r2SCAN+rVV10 run on GaI5Pb (space group P4/n) finished: volume of the unit cell (14 atoms) = 587.3 Å³
DFT-PBE run on CaLaTa2O6 (space group Fm-3m) finished: volume of the unit cell (Z = 4) = 530.5 Å³
DFT-r2SCAN run on Ba2GePt4Sb3 (space group P-4m2) finished: volume of the unit cell (Z = 1) = 234.8 Å³
MS-B86bl run on MAX-phase GaNTi2 finished: volume of the unit cell = 103.7 Å³, number of formula units Z = 2, volume per atom = 12.97 Å³